Simulation summary

1. La₂Co₄Ge₃As [Amm2, No. 38]: DFT-PBEsol wavenumber of the lowest-lying optical phonon at the Brillouin zone centre (negative if imaginary) 89.03 1/cm
2. YRu₂RhB₂ [Cmmm, No. 65]: DFT-r2SCAN average Y Bader charge 1.69 e, average Ru Bader charge -0.38 e, average Rh Bader charge -0.48 e, average B Bader charge -0.23 e
3. Y₆CoSb₂ [P-62m, No. 189]: r²SCAN+rVV10 DOS at EF with SOC 0.56 per eV per atom
4. Co₃AuO₆ [C2/m, No. 12]: r²SCAN+U theoretical energy band gap 1.50 eV
5. BaRuIn₃ [Pm-3m, No. 221]: DFT-r2SCAN imaginary part of the dielectric constant due to interband transitions at 0.5 eV 6.3, imaginary part of the dielectric constant due to interband transitions at 0.75 eV 6.8, imaginary part of the dielectric constant due to interband transitions at 1 eV 8.0, imaginary part of the dielectric constant due to interband transitions at 1.25 eV 12, imaginary part of the dielectric constant due to interband transitions at 1.5 eV 12, imaginary part of the dielectric constant due to interband transitions at 2 eV 19
6. Ca₅Zn₄In [P4/mmm, No. 123]: DFT-r2SCAN second-order elastic constant C11 56.7 GPa, second-order elastic constant C12 25.1 GPa, second-order elastic constant C13 28.4 GPa, second-order elastic constant C33 56.2 GPa, second-order elastic constant C44 35.8 GPa, second-order elastic constant C66 35.2 GPa
7. Zn3MoN4 [Pmn21], Zn migration by the interstitial mechanism, charge: 2, path: the easiest: r²SCAN on a learned potential's paths migration energy ΔEm 0.25 eV
8. YVSbO6 [Cc]: r²SCAN+U B/G ratio 2.16, longitudinal wave velocity 6.94 km/s, transverse sound velocity 3.71 km/s, vm 4.15 km/s, Debye temperature TD 534 K, κ_min 1.5 W/(m K)
9. Y₄Ag₃In [R-3m, No. 166]: r²SCAN, with independent particles film extinction coefficient at 365 nm 2.16, optical constant n of the film at a wavelength of 365 nm 2.18
10. AgSb2As [P4mm]: DFT-r2SCAN average Ag Bader charge -0.10 e, average Sb Bader charge 0.30 e, average As Bader charge -0.49 e
11. Zr2Au [C2/m]: MS-PBEl (remark: doubtful: it includes the strain energy of another functional's geometry) formation enthalpy -0.51 eV per atom
12. GaAlAsSb [Pmc21], +1% biaxial strain in the (100) plane, other dimensions held: PET-MAD-S 1.6+D3(BJ) (machine-learned potential) wavenumber of the lowest-lying optical phonon at the Brillouin zone centre (negative if imaginary) 57.29 1/cm
13. ordered AlP₀.₂₅As₀.₅Sb₀.₂₅ [I-42m, No. 121], uniaxial strain ∥ [100]: +3%: GFN1-xTB (tight binding) wavenumber of the lowest-lying optical phonon at the Brillouin zone centre (negative if imaginary) 46.71 1/cm
14. Ti2AlSn [P4/mmm], neutral C interstitial, 32-atom cell: r²SCAN+rVV10 density of electronic states g(E) within roughly 0.4 eV on either side of the Fermi level 0.655 states/eV per atom
15. AuGaAl [P42/mmc]: DFT-r2SCAN L* 72, colour parameter a* 3, b* value -16, chroma (C*ab) 16
16. ScFeIr [Imma, No. 74]: DFT-r2SCAN B0 171 GPa